crystal & symmetry & theory & result & lab value \\
\hline
MnFe2Pt & I4/mmm & r2SCAN meta-GGA & reflectance at a wavelength of 450 nm 57 %; reflectance at a wavelength of 550 nm 57 %; reflectance at a wavelength of 633 nm 57 %; reflectance at a wavelength of 650 nm 57 % & - \\
BaO & P6$_3$mc & DFT (PBEsol) & frequency of the lowest Γ-point optical mode (negative values denote imaginary frequencies) 40.51 cm⁻¹; mean clamped-ion dielectric constant 3.981; long-wavelength index of refraction (isotropic average) 1.995; birefringence Δn (n$_e$ − n$_o$) 0.050 & BaO (Fm-3m): electronic permittivity = 4 (298 K), refractive index = 1.98 (at 589.3 nm, 293 K) \\
YNiIn & P-62m & r2SCAN meta-GGA & plasma frequency along the a axis 3.0 eV; ω$_p$ (E ∥ c) 4.9 eV & - \\
Cs2GeSbS4I & P21 & Meep, on r²SCAN+rVV10 with the gap of HSE06 & wire grid polarizer contrast ratio at 193 nm 36.7 dB; optical transmission through the wire-grid polarizer (WGP) at 193 nm 27 % & - \\
Cu$_2$InSnS$_4$ & I-42m & r2SCAN meta-GGA & Re ε$_r$ at 633 nm wavelength 4.3; ε$_2$ at 633 nm 3.5 & - \\
AuGeTe$_4$ & C2/m & r²SCAN+rVV10 & volume-normalized absorption cross section of a small nanosphere in water (400–700 nm) 13 μm²/μm³; volume-normalized absorption cross section of a small nanosphere in water (700–1350 nm) 1.7 μm²/μm³ & - \\
YbPdGe$_2$ & Immm & r2SCAN meta-GGA & spectral width of the indefinite-permittivity range 0.00 eV; ⟨ε$_2$^inter⟩ (800–2500 nm) 41 & - \\
Ba2AuAs & R3m & PET-OMAD-S (machine-learned potential) & frequency of the lowest Γ-point optical mode (negative values denote imaginary frequencies) 51.42 cm⁻¹; lattice thermal conductivity (κ$_{xx}$ + κ$_{yy}$ + κ$_{zz}$)/3 at room temperature 0.742 W/(m·K); lattice thermal conductivity perpendicular to the c axis at room temperature 0.732 W/(m·K); lattice thermal conductivity κ$_L$ along c at room temperature 0.760 W/(m·K); directionally averaged lattice thermal conductivity at room temperature without isotope scattering 0.742 W/(m·K) & - \\